crystal	space group	functional	remark	result
tetragonal Cd<sub>2</sub>Ti	P4/nmm	r2SCAN	-	conventional cell volume 117.1 Å³; number of formula units Z 2; volume per atom 19.52 Å³
MgPt3	Pm-3m	PBEsol	-	conventional cell volume (4 atoms) 59.77 Å³
TiCuAl3	P3m1	MACE-MPA-0 (machine-learned potential)	-	conventional cell volume 82.05 Å³; number of formula units Z 1; volume per atom 16.41 Å³
Pb3P2O8	C2/m	rev-vdW-DF2	doubtful: it relaxed to a cell whose proportions differ from the given one's by over 8%	conventional cell volume (26 atoms) 352.9 Å³
trigonal Sn<sub>2</sub>HfS<sub>4</sub>Se<sub>2</sub>	P-3m1	MACE-MPA-0+D3(BJ) (machine-learned potential)	-	conventional cell volume 208.1 Å³; number of atoms in the cell 9; volume per atom 23.12 Å³
Be2MoF6	Amm2	r2SCAN+U	-	conventional cell volume 316.8 Å³; number of formula units Z 2
Ca6Mg2N	Fm-3m	PBEsol	-	conventional cell volume (Z = 4) 1062 Å³
TaWS4	Pm	r2SCAN+rVV10	-	conventional cell volume 112.1 Å³; number of formula units Z 1
niccolite (nickel monoarsenide)	-	AM05	-	conventional cell volume 54.84 Å³; number of atoms in the cell 4; volume per atom 13.71 Å³
monoclinic ZrSeS<sub>4</sub>	P2/m	HSE06+D3(BJ)	-	conventional cell volume 125.0 Å³; number of formula units Z 1
monoclinic UK<sub>2</sub>Te<sub>3</sub>	C2/m	r2SCAN+rVV10	-	conventional cell volume (24 atoms) 896.6 Å³
SrCa2Al	P4/mmm	HSE12s	-	conventional cell volume 150.6 Å³; number of formula units Z 1
MnFe4	R-3m	MEAM (force field)	-	conventional cell volume (hexagonal axes) 177.6 Å³; number of atoms in the cell 15
tetragonal SnGe<sub>2</sub>	I4<sub>1</sub>/amd	PBEsol	-	conventional cell volume (Z = 4) 320.3 Å³
orthorhombic Ni<sub>5</sub>RuSi<sub>6</sub>	Pmm2	r2SCAN	-	conventional cell volume (Z = 1) 139.7 Å³
wolfram (W)	-	PBEsol	-	conventional cell volume (2 atoms) 31.42 Å³
HfMnFeP2	F222	AM05	-	conventional cell volume (20 atoms) 249.3 Å³; volume per atom 12.46 Å³
triclinic Co<sub>2</sub>O<sub>2</sub>(OH)<sub>2</sub>·H<sub>2</sub>O	P1	r2SCAN+rVV10	-	conventional cell volume 78.43 Å³; number of formula units Z 1
tetragonal B<sub>4</sub>AsP<sub>3</sub>	I-42m	r2SCAN+rVV10	-	conventional cell volume 193.4 Å³; number of formula units Z 2
tetragonal TaLi<sub>3</sub>Te<sub>4</sub>	I-42m	r2SCAN+rVV10	-	conventional cell volume (16 atoms) 504.5 Å³; volume per atom 31.53 Å³
tetragonal ScSr<sub>4</sub>SbS<sub>4</sub>	I4/m	vdW-DF3-opt2	-	conventional cell volume 534.2 Å³; number of atoms in the cell 20
orthorhombic Al<sub>4</sub>SrBaS<sub>4</sub>Se<sub>4</sub>	C222	HSE12s	-	conventional cell volume 740.9 Å³; number of formula units Z 2
NpOI	P4/nmm	HSE06+D3(BJ)	-	conventional cell volume (Z = 2) 137.8 Å³
KMnOBr2	P4/mbm	r2SCAN+rVV10	-	conventional cell volume (Z = 2) 214.4 Å³